Computed values

compound; space group; system; theory; remark; result; experimental value
Rh3MgIn2; P-3m1; -; PET-OMAD-S (machine-learned potential); -; bulk modulus B_0 152 GPa; -
K2EuCdBiSb; I212121; -; DFT (r2SCAN); -; "density of electronic states g(E) within roughly 0.4 eV on either side of the Fermi level 1.423 states/eV per atom; electron spin polarization in an energy window around E_F 98.11 %; Voigt–Reuss–Hill shear modulus 11.34 GPa; Hill Young's modulus E_H 28.80 GPa; highest spin magnetic moment among all atomic sites 6.897 μ_B; ν_VRH 0.271"; -
YPdP; P63/mmc; -; WC; -; bulk modulus B_0 125 GPa; -
Ni2Ta9S6; P-62m; Al in dilute solid solution; DFT (r2SCAN); it replaces Ni; "heat of solution ΔH_sol at the solubility limit 0.75 eV; misfit volume ΔV 3.7 Å³ per solute atom"; -
Ca2Fe2Si2N; C2/m; -; DFT (r2SCAN); metallic, and in good metals electrons carry most of the heat; "B/G 1.41; longitudinal sound velocity 6.60 km s⁻¹; v_t 3.98 km s⁻¹; mean sound velocity v_m 4.41 km s⁻¹; Debye temperature θ_D 520 K; amorphous limit of the lattice thermal conductivity 1.3 W/m·K"; -
ScPd4Au4; I4/mmm; -; DFT (r2SCAN); -; "3d-projected local density of states at the Fermi level per eV per scandium atom 0.34; 4d-projected local density of states at the Fermi level per eV per palladium atom 0.29; 5d-projected local density of states at the Fermi level per eV per gold atom 0.093"; -
double perovskite Sr2AlSbO6; -; electron transport; r2SCAN + spin-orbit coupling; -; "peak τ-scaled power factor σS²/τ at room temperature 2.4 ×10¹⁰ W/(m K² s); peak τ-scaled power factor σS²/τ at 600 K 6.5 ×10¹⁰ W/(m K² s); peak τ-scaled power factor σS²/τ at 900 K 12 ×10¹⁰ W/(m K² s)"; -
BiMnOsO6; P42nm; -; hybrid DFT (HSE06); -; calculated band-gap energy 0.0 eV; -
TaNi2Te2Se; P21/m; -; r2SCAN+rVV10; metallic, and in good metals electrons carry most of the heat; "B/G 1.98; longitudinal sound velocity 2.72 km s⁻¹; v_t 1.50 km s⁻¹; mean sound velocity v_m 1.67 km s⁻¹; Debye temperature θ_D 177 K; amorphous limit of the lattice thermal conductivity 0.40 W/m·K"; -
HfVPt2; Imma; -; DFT (r2SCAN); -; "density of electronic states g(E) within roughly 0.4 eV on either side of the Fermi level 0.729 states/eV per atom; maximum zone-centre vibrational frequency of the computational cell 246.4 cm^-1"; -
SnS2; P63/mmc; -; r2SCAN+rVV10 shifted to the HSE06 gap; -; "long-wavelength limit of the optical refractive index n_∞ 2.44; ε_inf 5.97; index of refraction at 589 nm 2.58; birefringence Δn at long wavelengths 0.212; 589 nm birefringence 0.263; energy at which direct absorption first reaches 1 per micrometre 2.93 eV"; "SnS2 (CdI2 type, P-3m1): refractive index 2.72 (single crystal, at 2100 nm, in the basal plane, 300 K, reflectivity), size of the birefringence 0.69 (single crystal, at 690 nm); SnS2 (P-3m1): electronic permittivity 5.7 (along c, infrared reflectivity)"
HfP2O6ClF; P3m1; -; MS2; doubtful; conduction-band effective mass 1.07 m_0; -
TaPt8; I4/mmm; -; DFT (r2SCAN); -; E_f -0.4 eV per atom; -
Sr2Bi2O2S3; C2/m; strontium on the bismuth site (SrBi); r2SCAN with HSE06 band edges; -; "transition level ε(0/-1) measured from the VBM 0.01 eV; transition level ε(0/-1) measured down from the CBM 2.07 eV"; -
TlAg2TcBr8; P-1; -; r2SCAN+rVV10; -; "mean atoms-in-molecules (AIM) charge on Tl 0.88 e; mean atoms-in-molecules (AIM) charge on Ag 0.53 e; mean atoms-in-molecules (AIM) charge on Tc 1.38 e; mean atoms-in-molecules (AIM) charge on Br -0.41 e"; -
Li4Sr3Si2N6; C2/m; holes; HSE06 + spin-orbit coupling; -; "peak τ-scaled power factor σS²/τ at room temperature 12 ×10¹⁰ W/(m K² s); peak τ-scaled power factor σS²/τ at 600 K 25 ×10¹⁰ W/(m K² s); peak τ-scaled power factor σS²/τ at 900 K 36 ×10¹⁰ W/(m K² s)"; -